Simulation summary

| compound | symmetry | functional | spin magnetic moment of Cu [μB] |
|---|---|---|---|
| orthorhombic caesium tetrachlorocuprate | Pnma | r2SCAN | 0.58 |